Simulation summary

Cu6TaNbSe8 [#216] | r2SCAN | frequency of the highest polar LO mode 321 cm-1
Sc9Al3O2 [#164] | r2SCAN | shear modulus 58 GPa | elastic modulus 143 GPa
Mn2CuAl3 [#123], double counting: fixed, bands: pbesol, kelvin: 600 | PBEsol+DMFT at 600 K with a fixed double counting | share of the density of states projected onto magnetic ions at the poorer gap edge in dynamical mean-field theory (0 if there is no gap or a wide band sets it) 0.00 %
SbSr/amorphous Al2O3 interface | r2SCAN with HSE06 band edges (remark: a learned potential made the glass; doubtful) | p-type barrier height 4.842 eV